First-principles data

| Formula | Space group | Functional | R at λ = 450 nm [%] | R at λ = 550 nm [%] | R at λ = 633 nm [%] | R at λ = 650 nm [%] |
|---|---|---|---|---|---|---|
| Y5Cu3 | P4/mmm, no. 123 | DFT-r2SCAN | 38 | 53 | 60 | 61 |
| Sc3ZrN3 | I-43m | DFT-r2SCAN | 29 | 33 | 41 | 41 |
| SrAg3In | Imma, no. 74 | DFT-r2SCAN | 66 | 78 | 78 | 78 |
| ScMg4Cu5 | P4/mmm, no. 123 | DFT-r2SCAN | 67 | 70 | 72 | 73 |
| Pd2Au3Al2 | C2/m | DFT-r2SCAN | 46 | 58 | 72 | 73 |
| Mn2AlO6 | P-31m | r²SCAN+U | 24 | 22 | 18 | 19 |
| Sr3Mg2In3 | Cmcm | DFT-r2SCAN | 46 | 60 | 63 | 62 |
| CrB-type NbB | Cmcm, no. 63 | DFT-r2SCAN | 43 | 51 | 56 | 56 |
| TmPtSn | P-62m | DFT-r2SCAN | 41 | 47 | 54 | 54 |
| Y4ZnSeS2 | P2/m, no. 10 | DFT-r2SCAN | 36 | 43 | 49 | 50 |
| La4N3F | Cmmm, no. 65 | DFT-r2SCAN | 14 | 10 | 10 | 14 |
| Sc2Cu7 | R-3m, no. 166 | DFT-r2SCAN | 46 | 55 | 59 | 61 |
| Pd3CuZn2 | Cmmm, no. 65 | DFT-r2SCAN | 53 | 57 | 61 | 62 |
| Fe4Pt5Au | P4/mmm, no. 123 | DFT-r2SCAN | 60 | 61 | 60 | 60 |
| HgZnF5 | C2/c, no. 15 | DFT-r2SCAN | 24 | 27 | 25 | 25 |
| TiW2Mn | F-43m | DFT-r2SCAN | 54 | 61 | 64 | 64 |
| Y2Pt3ZnAl4 | P-4m2, no. 115 | DFT-r2SCAN | 44 | 56 | 68 | 69 |
| Ba2Pt5B4 | C2/m, no. 12 | DFT-r2SCAN | 46 | 43 | 46 | 46 |
| CrMn2Pt | P4/mmm, no. 123 | DFT-r2SCAN | 56 | 59 | 59 | 59 |
| Hf4CNS2 | P-3m1, no. 164 | DFT-r2SCAN | 47 | 53 | 55 | 55 |
| La2NiPt3Zn4 | P-4m2, no. 115 | DFT-r2SCAN | 50 | 52 | 60 | 61 |